{"compound": "TlAuS2", "space_group": "Cmcm", "method": "r2SCAN+rVV10", "total spin moment per formula unit [μB]": 0.00}
{"compound": "BaAu2GeSe4", "space_group": "I222", "method": "PBE", "magnetic moment per formula unit [μB]": 0.00}
{"compound": "ZrNi2Zn", "space_group": "Fm-3m", "method": "r²SCAN", "magnetic moment [μB per formula unit]": 0.00}
{"compound": "Mn2SeTe", "space_group": "P3m1, #156", "method": "HSE06", "remark": "not the ground state", "total magnetic moment [μB per formula unit]": 10.0}
{"compound": "W5Si3", "space_group": "I4/mcm, #140", "method": "LDA", "magnetic moment [μB per formula unit]": 0.00}
{"compound": "V2MoTe6", "space_group": "P-6m2", "method": "TASK", "remark": "another spin order may be lower", "total magnetization per formula unit [μB]": 2.00}
{"compound": "Na9Li16Lu6Ir5", "space_group": "P4/mmm, #123", "method": "r²SCAN", "total spin moment [μB per formula unit]": 0.00}
{"compound": "La16Ni8O33", "space_group": "I-4, #82", "method": "r2SCAN+U", "magnetic moment [μB/formula unit]": 14.00}
{"compound": "Mn2W2O7", "space_group": "C2/m, #12", "method": "PBE+U", "magnetic moment per formula unit [μB]": 0.00}
{"compound": "Ti3Ru3Ge2P", "space_group": "P-62m, #189", "method": "r²SCAN", "net moment per formula unit [μB]": 0.00}
{"compound": "Tl3Y2PuSe6", "space_group": "C2/m", "method": "r2SCAN+rVV10", "total magnetic moment [μB/formula unit]": 5.00}
{"compound": "BaAcCu4", "space_group": "C2/m, #12", "method": "r²SCAN", "total magnetic moment [μB per formula unit]": 0.00}